When half-Heusler LiCdSb is calculated with PBEsol on HSE06 bands with spin–orbit coupling, the electron mobility at 300 K (mean over directions) is 2969 cm²/(V s) and the hole mobility at 300 K (mean over directions) is 343.8 cm²/(V s). We ran PBEsol on HSE06 bands with spin–orbit coupling on NaBeN (P63/mmc) and found that its electron mobility at 300 K (mean over directions) is 199.7 cm²/(V s), its electron mobility at 300 K (in the basal plane) is 166.3 cm²/(V s) and its electron mobility at 300 K (along c) is 266.6 cm²/(V s). We ran PBEsol on HSE06 bands with spin–orbit coupling on H1 Si1 (P-3m1) (remark: doubtful) and found that its electron mobility at 300 K (mean over directions) is 188.9 cm²/(V s), its electron mobility at 300 K (in the basal plane) is 263.5 cm²/(V s), its electron mobility at 300 K (along c) is 39.61 cm²/(V s), its hole mobility at 300 K (mean over directions) is 150.0 cm²/(V s) and its hole mobility at 300 K (in the basal plane) is 221.8 cm²/(V s).